Computed values

GGA-PBE predicts that GaAlNSb (P3m1) has a unit cell volume (Z = 1) of 78.39 Å³ and a volume per atom of 19.60 Å³.
HSE predicts that tetragonal HfRuCuSi<sub>2</sub> (I-4m2) has a unit cell volume of 145.1 Å³ and a number of formula units Z of 2.
r²SCAN gives orthorhombic MgPtSi (Pnma) a unit cell volume of 192.0 Å³ and a number of atoms in the cell of 12.
GGA-PBEsol predicts that CoCuIr₄O₈ (F4̄3m, #216) has a unit cell volume of 632.2 Å³, a number of formula units Z of 4 and a volume per atom of 11.29 Å³.